At the r2SCAN level, Ta<sub>6</sub>Nb<sub>5</sub>W intermetallic (Immm, orthorhombic) shows an unscreened intraband plasma energy of 7.44 eV, a lowest bare plasma energy over all polarisations of 6.80 eV, an energy of the lowest plasmon mode of 14.09 eV, a quasi-static Q<sub>LSPR</sub> (−ε<sub>1</sub>/ε<sub>2</sub>) at 633 nm of 0.20, an α<sub>s</sub> (opaque sample) of 32 % and a T<sub>lum</sub> (film thickness 10 nm) of 31 %.

According to r2SCAN, CaYNi<sub>2</sub>Al<sub>4</sub> intermetallic (Amm2, orthorhombic) has an unscreened intraband plasma energy of 4.05 eV, a lowest bare plasma energy over all polarisations of 3.59 eV, an energy of the lowest plasmon mode of 14.28 eV, an α<sub>s</sub> (opaque sample) of 43 %, a T<sub>lum</sub> (film thickness 10 nm) of 27 % and a hyperbolic spectral bandwidth Δ(ħω) of 0.00 eV.

According to r2SCAN, Ba<sub>3</sub>Cu<sub>3</sub>Ga<sub>8</sub> intermetallic (Immm, orthorhombic) has an unscreened intraband plasma energy of 3.18 eV, a lowest bare plasma energy over all polarisations of 2.96 eV, an energy of the lowest plasmon mode of 11.41 eV, a quasi-static Q<sub>LSPR</sub> (−ε<sub>1</sub>/ε<sub>2</sub>) at 633 nm of 0.01, an α<sub>s</sub> (opaque sample) of 42 % and a T<sub>lum</sub> (film thickness 10 nm) of 20 %.

At the r2SCAN level, Ag5Zn6Al (Immm) shows an unscreened intraband plasma energy of 8.02 eV, a lowest bare plasma energy over all polarisations of 7.45 eV, an energy of the lowest plasmon mode of 9.99 eV, a quasi-static Q<sub>LSPR</sub> (−ε<sub>1</sub>/ε<sub>2</sub>) at 633 nm of 1.1, an α<sub>s</sub> (opaque sample) of 20 % and a T<sub>lum</sub> (film thickness 10 nm) of 20 %.

At the r2SCAN level, Y<sub>2</sub>PdCu intermetallic (P4/mmm, tetragonal) shows an unscreened intraband plasma energy of 5.49 eV, a lowest bare plasma energy over all polarisations of 5.32 eV, an energy of the lowest plasmon mode of 11.54 eV, a quasi-static Q<sub>LSPR</sub> (−ε<sub>1</sub>/ε<sub>2</sub>) at 633 nm of 0.60, an α<sub>s</sub> (opaque sample) of 39 % and a T<sub>lum</sub> (film thickness 10 nm) of 50 %.

At the r2SCAN level, BNb<sub>2</sub>P (P6<sub>3</sub>/mmc, hexagonal) shows an unscreened intraband plasma energy of 3.36 eV, a lowest bare plasma energy over all polarisations of 2.96 eV, an energy of the lowest plasmon mode of 21.33 eV, an α<sub>s</sub> (opaque sample) of 48 %, a T<sub>lum</sub> (film thickness 10 nm) of 29 % and a hyperbolic spectral bandwidth Δ(ħω) of 0.00 eV.

At the r2SCAN level, La<sub>2</sub>Pt<sub>2</sub>Zn intermetallic (P4/mbm, tetragonal) shows an unscreened intraband plasma energy of 3.94 eV, a lowest bare plasma energy over all polarisations of 3.87 eV, an energy of the lowest plasmon mode of 11.66 eV, a quasi-static Q<sub>LSPR</sub> (−ε<sub>1</sub>/ε<sub>2</sub>) at 633 nm of 0.26, an α<sub>s</sub> (opaque sample) of 43 % and a T<sub>lum</sub> (film thickness 10 nm) of 35 %.

At the r2SCAN level, YCuAg<sub>2</sub> intermetallic (Cmcm, orthorhombic) shows an unscreened intraband plasma energy of 4.75 eV, a lowest bare plasma energy over all polarisations of 3.29 eV, an energy of the lowest plasmon mode of 10.19 eV, a quasi-static Q<sub>LSPR</sub> (−ε<sub>1</sub>/ε<sub>2</sub>) at 633 nm of 0.51, an α<sub>s</sub> (opaque sample) of 37 % and a T<sub>lum</sub> (film thickness 10 nm) of 34 %.

At the r2SCAN level, Zr<sub>4</sub>IrAu intermetallic (P4/mmm, tetragonal) shows an unscreened intraband plasma energy of 3.64 eV, a lowest bare plasma energy over all polarisations of 2.53 eV, an energy of the lowest plasmon mode of 13.02 eV, an α<sub>s</sub> (opaque sample) of 39 %, a T<sub>lum</sub> (film thickness 10 nm) of 18 % and a hyperbolic spectral bandwidth Δ(ħω) of 0.00 eV.

At the r2SCAN level, LiHoSn intermetallic (P6<sub>3</sub>mc, hexagonal) shows an unscreened intraband plasma energy of 1.89 eV, a lowest bare plasma energy over all polarisations of 1.70 eV, an energy of the lowest plasmon mode of 13.42 eV, an α<sub>s</sub> (opaque sample) of 53 %, a T<sub>lum</sub> (film thickness 10 nm) of 28 % and a hyperbolic spectral bandwidth Δ(ħω) of 0.00 eV.

According to r2SCAN, Rh<sub>3</sub>Pt<sub>3</sub>B<sub>2</sub> (rhodium platinum boride) (Cmcm, orthorhombic) has an unscreened intraband plasma energy of 4.73 eV, a lowest bare plasma energy over all polarisations of 3.27 eV, an energy of the lowest plasmon mode of 23.71 eV, a quasi-static Q<sub>LSPR</sub> (−ε<sub>1</sub>/ε<sub>2</sub>) at 633 nm of 0.58, an α<sub>s</sub> (opaque sample) of 31 % and a T<sub>lum</sub> (film thickness 10 nm) of 21 %.

At the r2SCAN level, Sc<sub>2</sub>Zn<sub>5</sub>Ga intermetallic (Cmcm, orthorhombic) shows an unscreened intraband plasma energy of 3.60 eV, a lowest bare plasma energy over all polarisations of 3.21 eV, an energy of the lowest plasmon mode of 13.41 eV, a quasi-static Q<sub>LSPR</sub> (−ε<sub>1</sub>/ε<sub>2</sub>) at 633 nm of 0.45, an α<sub>s</sub> (opaque sample) of 39 % and a T<sub>lum</sub> (film thickness 10 nm) of 33 %.

At the r2SCAN level, HfAu<sub>2</sub>Zn intermetallic (P4/mmm, tetragonal) shows an unscreened intraband plasma energy of 6.57 eV, a lowest bare plasma energy over all polarisations of 5.42 eV, an energy of the lowest plasmon mode of 12.29 eV, a quasi-static Q<sub>LSPR</sub> (−ε<sub>1</sub>/ε<sub>2</sub>) at 633 nm of 1.1, an α<sub>s</sub> (opaque sample) of 34 % and a T<sub>lum</sub> (film thickness 10 nm) of 44 %.

At the r2SCAN level, VMnCo<sub>2</sub> intermetallic (Fm-3m, cubic) shows an unscreened intraband plasma energy of 3.82 eV, an energy of the lowest plasmon mode of 15.69 eV, an α<sub>s</sub> (opaque sample) of 41 %, a T<sub>lum</sub> (film thickness 10 nm) of 10 % and a mean interband ε″ (800–2500 nm) of 25.

At the r2SCAN level, Ca3Hf2ZrP6 (C2/m) shows an unscreened intraband plasma energy of 2.04 eV, a lowest bare plasma energy over all polarisations of 1.75 eV, an energy of the lowest plasmon mode of 17.18 eV, an α<sub>s</sub> (opaque sample) of 59 %, a T<sub>lum</sub> (film thickness 10 nm) of 36 % and a hyperbolic spectral bandwidth Δ(ħω) of 0.00 eV.

At the r2SCAN level, CaRhAl<sub>4</sub> intermetallic (Pmma, orthorhombic) shows an unscreened intraband plasma energy of 4.05 eV, a lowest bare plasma energy over all polarisations of 3.39 eV, an energy of the lowest plasmon mode of 14.91 eV, an α<sub>s</sub> (opaque sample) of 45 %, a T<sub>lum</sub> (film thickness 10 nm) of 16 % and a hyperbolic spectral bandwidth Δ(ħω) of 0.00 eV.

According to r2SCAN, Ba2Pd4Ga3Si (P-4m2) has an unscreened intraband plasma energy of 4.21 eV, a lowest bare plasma energy over all polarisations of 2.48 eV, an energy of the lowest plasmon mode of 11.35 eV, a quasi-static Q<sub>LSPR</sub> (−ε<sub>1</sub>/ε<sub>2</sub>) at 633 nm of 0.93, an α<sub>s</sub> (opaque sample) of 33 % and a T<sub>lum</sub> (film thickness 10 nm) of 38 %.

According to r2SCAN, Sc<sub>5</sub>AuAl<sub>4</sub> intermetallic (P4/mmm, tetragonal) has an unscreened intraband plasma energy of 3.06 eV, a lowest bare plasma energy over all polarisations of 1.74 eV, an energy of the lowest plasmon mode of 14.02 eV, a quasi-static Q<sub>LSPR</sub> (−ε<sub>1</sub>/ε<sub>2</sub>) at 633 nm of 0.10, an α<sub>s</sub> (opaque sample) of 43 % and a T<sub>lum</sub> (film thickness 10 nm) of 22 %.

According to r2SCAN, Sr<sub>2</sub>Pd<sub>3</sub>Ge (strontium palladium germanide) (R-3m, rhombohedral) has an unscreened intraband plasma energy of 4.22 eV, a lowest bare plasma energy over all polarisations of 3.57 eV, an energy of the lowest plasmon mode of 11.17 eV, a quasi-static Q<sub>LSPR</sub> (−ε<sub>1</sub>/ε<sub>2</sub>) at 633 nm of 0.43, an α<sub>s</sub> (opaque sample) of 41 % and a T<sub>lum</sub> (film thickness 10 nm) of 37 %.

At the r2SCAN level, Sc<sub>2</sub>Ni<sub>5</sub>AlB<sub>2</sub> (scandium nickel aluminum boride) (P4/mbm, tetragonal) shows an unscreened intraband plasma energy of 3.94 eV, a lowest bare plasma energy over all polarisations of 3.25 eV, an energy of the lowest plasmon mode of 14.27 eV, an α<sub>s</sub> (opaque sample) of 45 %, a T<sub>lum</sub> (film thickness 10 nm) of 38 % and a hyperbolic spectral bandwidth Δ(ħω) of 0.00 eV.

According to r2SCAN, HfZn<sub>2</sub>Ga intermetallic (P4/mmm, tetragonal) has an unscreened intraband plasma energy of 5.39 eV, a lowest bare plasma energy over all polarisations of 5.01 eV, an energy of the lowest plasmon mode of 14.73 eV, an α<sub>s</sub> (opaque sample) of 46 %, a T<sub>lum</sub> (film thickness 10 nm) of 20 % and a hyperbolic spectral bandwidth Δ(ħω) of 0.00 eV.

At the r2SCAN level, Co<sub>3</sub>Ir intermetallic (Cmmm, orthorhombic) shows an unscreened intraband plasma energy of 6.51 eV, a lowest bare plasma energy over all polarisations of 6.26 eV, a quasi-static Q<sub>LSPR</sub> (−ε<sub>1</sub>/ε<sub>2</sub>) at 633 nm of 0.29, an α<sub>s</sub> (opaque sample) of 31 %, a T<sub>lum</sub> (film thickness 10 nm) of 18 % and a hyperbolic spectral bandwidth Δ(ħω) of 0.00 eV.

According to r2SCAN, Sc<sub>4</sub>Zn intermetallic (I4/mmm, tetragonal) has an unscreened intraband plasma energy of 3.10 eV, a lowest bare plasma energy over all polarisations of 2.54 eV, an energy of the lowest plasmon mode of 13.10 eV, a quasi-static Q<sub>LSPR</sub> (−ε<sub>1</sub>/ε<sub>2</sub>) at 633 nm of 0.01, an α<sub>s</sub> (opaque sample) of 46 % and a T<sub>lum</sub> (film thickness 10 nm) of 34 %.

According to r2SCAN, Mg<sub>3</sub>Ga intermetallic (I4/mmm, tetragonal) has an unscreened intraband plasma energy of 7.96 eV, a lowest bare plasma energy over all polarisations of 7.83 eV, an energy of the lowest plasmon mode of 12.11 eV, a quasi-static Q<sub>LSPR</sub> (−ε<sub>1</sub>/ε<sub>2</sub>) at 633 nm of 1.8, an α<sub>s</sub> (opaque sample) of 16 % and a T<sub>lum</sub> (film thickness 10 nm) of 17 %.

According to r2SCAN, CrRu<sub>3</sub>Ga<sub>2</sub> intermetallic (P4/mmm, tetragonal) has an unscreened intraband plasma energy of 4.92 eV, a lowest bare plasma energy over all polarisations of 3.90 eV, an energy of the lowest plasmon mode of 20.21 eV, an α<sub>s</sub> (opaque sample) of 41 %, a T<sub>lum</sub> (film thickness 10 nm) of 20 % and a hyperbolic spectral bandwidth Δ(ħω) of 0.00 eV.

At the r²SCAN+rVV10 level, La<sub>6</sub>AuSe<sub>5</sub> (lanthanum gold selenide) (C2/m, monoclinic) shows an unscreened intraband plasma energy of 2.12 eV, a lowest bare plasma energy over all polarisations of 1.84 eV, an energy of the lowest plasmon mode of 11.56 eV, a quasi-static Q<sub>LSPR</sub> (−ε<sub>1</sub>/ε<sub>2</sub>) at 633 nm of 0.58, an α<sub>s</sub> (opaque sample) of 51 % and a T<sub>lum</sub> (film thickness 10 nm) of 71 %.

At the r2SCAN level, Co3Al9Si (P63/mmc) shows an unscreened intraband plasma energy of 3.58 eV, a lowest bare plasma energy over all polarisations of 3.26 eV, an energy of the lowest plasmon mode of 18.93 eV, a quasi-static Q<sub>LSPR</sub> (−ε<sub>1</sub>/ε<sub>2</sub>) at 633 nm of 0.04, an α<sub>s</sub> (opaque sample) of 38 % and a T<sub>lum</sub> (film thickness 10 nm) of 16 %.

At the r2SCAN level, Ba2PtAuZn6 (Fm-3m) shows an unscreened intraband plasma energy of 3.32 eV, an energy of the lowest plasmon mode of 10.58 eV, an α<sub>s</sub> (opaque sample) of 53 %, a T<sub>lum</sub> (film thickness 10 nm) of 21 % and a mean interband ε″ (800–2500 nm) of 9.8.

At the r2SCAN level, LaZn<sub>4</sub>Ga<sub>3</sub> intermetallic (P4/mmm, tetragonal) shows an unscreened intraband plasma energy of 5.39 eV, a lowest bare plasma energy over all polarisations of 4.21 eV, an energy of the lowest plasmon mode of 13.30 eV, an α<sub>s</sub> (opaque sample) of 39 %, a T<sub>lum</sub> (film thickness 10 nm) of 16 % and a hyperbolic spectral bandwidth Δ(ħω) of 0.00 eV.

According to r2SCAN, Nb<sub>5</sub>Al<sub>2</sub>C<sub>3</sub> (niobium aluminum carbide) (R-3m, rhombohedral) has an unscreened intraband plasma energy of 3.34 eV, a lowest bare plasma energy over all polarisations of 1.36 eV, an energy of the lowest plasmon mode of 21.54 eV, an α<sub>s</sub> (opaque sample) of 46 %, a T<sub>lum</sub> (film thickness 10 nm) of 21 % and a hyperbolic spectral bandwidth Δ(ħω) of 0.00 eV.

At the r2SCAN level, Ca<sub>2</sub>In<sub>3</sub>Sn<sub>3</sub> intermetallic (Pmmm, orthorhombic) shows an unscreened intraband plasma energy of 7.00 eV, a lowest bare plasma energy over all polarisations of 6.61 eV, a quasi-static Q<sub>LSPR</sub> (−ε<sub>1</sub>/ε<sub>2</sub>) at 633 nm of 1.4, an α<sub>s</sub> (opaque sample) of 19 %, a T<sub>lum</sub> (film thickness 10 nm) of 22 % and a mean interband ε″ (800–2500 nm) of 45.

At the r2SCAN level, CaAg<sub>2</sub>GaAl intermetallic (Imm2, orthorhombic) shows an unscreened intraband plasma energy of 6.09 eV, a lowest bare plasma energy over all polarisations of 5.76 eV, an energy of the lowest plasmon mode of 11.35 eV, a quasi-static Q<sub>LSPR</sub> (−ε<sub>1</sub>/ε<sub>2</sub>) at 633 nm of 0.50, an α<sub>s</sub> (opaque sample) of 32 % and a T<sub>lum</sub> (film thickness 10 nm) of 29 %.